Simulation summary

Zn2SrCl6 (C2/c) was studied in r²SCAN+rVV10, where its energy above hull equals 49 meV/atom, its cohesive energy equals 3.35 eV/atom and its density equals 3.10 g/cm³. A (110)-oriented surface of beta-ferrous sulfate (outermost layer O, subsurface O) was studied in r²SCAN+U, where its surface energy equals 0.6 J/m². Within r2SCAN, Ba2NiC2 (P-3m1) is found to have a plasma frequency of 3.25 eV, a rms Fermi velocity of 4.52 ×10⁵ m/s, a resistivity times mean free path of 22.0 ×10⁻¹⁶ Ω m², a lowest plasma frequency of 1.95 eV, a highest plasma frequency of 4.92 eV and a resistivity times mean free path along best axis of 10.2 ×10⁻¹⁶ Ω m². Ge/Hg0.3125Mg0.6875S on Ge(110) was studied in HSE06 + spin-orbit coupling, where its hole barrier from the first layer into the second equals 2.11 eV, its calculated first layer's gap equals 0.716 eV and its calculated second layer's gap equals 2.59 eV. Within HSE06, C10H14CuN4O12 (P-1) is found to have a sizes of the largest moments within atomic spheres (Cu) of 0.76 μB. CdAlBiTe (R3m) (at 300 K) was studied in r²SCAN+rVV10, where its lattice thermal conductivity within one 100 nm grain (a) equals 3.4 W/(m K), its lattice thermal conductivity within one 100 nm grain (b) equals 3.4 W/(m K) and its lattice thermal conductivity within one 100 nm grain (c) equals 2.5 W/(m K). Within r²SCAN+rVV10, Sr3SeS2 (P-3m1) is found to have a shear modulus of 34.2 GPa, a Young's modulus of 84.1 GPa, a Poisson ratio of 0.23, a density of 3.98 g/cm³, a hydrostatic bulk modulus of 51.7 GPa and a universal anisotropy index of 0.60. Within HSE06, the vacancy-Si pair (Va_Sb–Si_Sb) in zinc-blende gallium antimonide (F-43m) (remark: Si_Sb–v_Sb can rearrange into a lower defect; v_Sb can rearrange into a lower defect) is found to have a binding energy (positive if they attract) (Fermi level at the valence band's top) of 0.51 eV, a binding energy (positive if they attract) (Fermi level at mid-gap) of 0.33 eV and a binding energy (positive if they attract) (between neutral defects) of 0.84 eV. Electrons in Bi4As2S3 (P-3m1) was studied in r²SCAN + spin-orbit coupling (remark: The undoped crystal's own electrons and holes change the coefficient by 10 μV/K or more up to 10¹⁹ per cm³ at 300 K, up to 10²⁰ at 600 K and up to 10²⁰ at 900 K, and the second set's often at heavier doping and lower temperature too. Those values, of which some even have their sign reversed, hang on the gap, and on giving electrons and holes the same relaxation time. r2SCAN usually makes a gap too narrow. HSE06 gives these bands a gap of 0.10 eV), where its Seebeck coefficient at 900 K (doping 1e+20 per cm³) equals -64 μV/K. The 155Gd Mössbauer effect in gadolinium zirconate (Gd2Zr2O7) (P2_1/c) was studied in r2SCAN, where its mean isomer shift against a source in SmPd3 equals 0.52 mm/s. Within OFR2, As substituting for Ta (As_Ta) in fergusonite lutetium tantalate (C2/c) (1 in every 4 substituted) (remark: doubtful: it includes the strain energy of another functional's geometry) is found to have a substitution energy of 5.9 eV. GaMgTbLa (F-43m) was studied in r2SCAN (remark: 4f moments left out), where its magnetic moment equals 0.0 μB per atom. Within r2SCAN, Cu2La3S6 (I4/mmm) is found to have a states at the Fermi level per eV per atom of its element (La 5d) of 0.015, a states at the Fermi level per eV per atom of its element (La 4f) of 0.011, a states at the Fermi level per eV per atom of its element (Cu 3d) of 0.17 and a states at the Fermi level per eV per atom of its element (S 3p) of 0.089. CaYMgAl (P4mm) was studied in r2SCAN, where its field gradient Vzz (Ca) equals -0.50 ×10²¹ V/m², its field gradient's asymmetry (Ca) equals 0.00, its quadrupole coupling size (Ca) equals 0.491 MHz, its highest NQR line (Ca) equals 0.105 MHz, its field gradient Vzz (Y) equals 2.75 ×10²¹ V/m² and its field gradient's asymmetry (Y) equals 0.00. PtNi2Co (P4/mmm) was studied in r²SCAN + spin-orbit coupling, where its orbital moments (spins along c, Co) equals 0.074 μB, its orbital moments (spins along c, Ni) equals 0.051 μB, its orbital moments (spins along c, Pt) equals 0.090 μB, its orbital moments (spins along a, Co) equals 0.093 μB and its orbital moments (spins along a, Pt) equals 0.100 μB. Within r2SCAN, CoCaSb2 (P4/nmm) (at 2 gigapascals) is found to have a magnetic moment of 0.2 μB per atom.